DFT results

## FeHfS₅Zr in P2₁/m
r²SCAN+rVV10 results
magnetic moment per atom: 0.00 Bohr magnetons per atom

## BaInKPtTe₄ in I4/mcm
r²SCANh results
magnetic moment per atom: 0.00 Bohr magnetons per atom

## GeN₃Ti₄ in P6₃/mmc
r2SCAN meta-GGA results
magnetic moment per atom: 0.00 Bohr magnetons per atom

## C₂₆H₃₂N₁₀NiS₂ in P1̄
r²SCAN+rVV10 results
magnetic moment per atom: 0.03 Bohr magnetons per atom

## Cs2Pu3O8(SeO3)2 in P-1
r²SCAN+U results
magnetic moment per atom: 0.29 Bohr magnetons per atom

## PSe₂ in C2
optB86b-vdW results
magnetic moment per atom: 0.00 Bohr magnetons per atom

## CoFe in Pnma, with the lattice vectors of CoRh
DFT (PBEsol) results
magnetic moment per atom: 2.13 Bohr magnetons per atom
measured: unstrained CoFe (Pm-3m): saturation moment per atom = 2.42 μB (ordered alloy)

## CaCrRh₂ in P4/mmm, external pressure of 3 GPa
OFR2 results
magnetic moment per atom: 0.56 Bohr magnetons per atom

## AlGaSc₂Te₆ in Cm
r2SCAN meta-GGA results
magnetic moment per atom: 0.00 Bohr magnetons per atom

## LiBaCeSe3 in Cmcm
r²SCAN+rVV10 results
magnetic moment per atom: 0.00 Bohr magnetons per atom

## CaRhY in I4mm
r²SCAN+rVV10 results
magnetic moment per atom: 0.03 Bohr magnetons per atom

## Cu₂O₄Sc in I4₁/a
r2SCAN meta-GGA results
magnetic moment per atom: 0.00 Bohr magnetons per atom

## AuBa₂Bi in Fm3̄m
r²SCAN+rVV10 results
magnetic moment per atom: 0.00 Bohr magnetons per atom

## CsCl-type ScZn
r2SCAN meta-GGA results
magnetic moment per atom: 0.00 Bohr magnetons per atom

## yttrium pyrogermanate (Y₂Ge₂O₇) in C2/m
HSE06 hybrid DFT results
magnetic moment per atom: 0.00 Bohr magnetons per atom

## V3RuIr6 in P21/m
r2SCAN meta-GGA results
magnetic moment per atom: 0.13 Bohr magnetons per atom

## orthorhombic ZnGeN2 in Pna21
HSE06 hybrid DFT results
magnetic moment per atom: 0.00 Bohr magnetons per atom

## As₂BaCdMg in P4/nmm
HSE06+D3 results
magnetic moment per atom: 0.00 Bohr magnetons per atom

## BNi₇ in Pnma
r2SCAN meta-GGA results
remark: the magnetic order is undecided
magnetic moment per atom: 0.00 Bohr magnetons per atom

## Ba2IrScO6 in P4/mmm, P4/mmm order with 67% unlike pairs
DFT (PBEsol) results
magnetic moment per atom: 0.05 Bohr magnetons per atom

## SrPaNb2O8 in I-4
r2SCAN meta-GGA results
magnetic moment per atom: 0.00 Bohr magnetons per atom

## F₆NaNiSc in P3̄1c
r²SCAN+U results
magnetic moment per atom: 0.22 Bohr magnetons per atom

## CsCr3H10 in C2/m
r2SCAN meta-GGA results
magnetic moment per atom: 0.00 Bohr magnetons per atom

## Ba₁₀Cu₁₅O₃₃Y₅ in P1̄
r2SCAN meta-GGA results
magnetic moment per atom: 0.00 Bohr magnetons per atom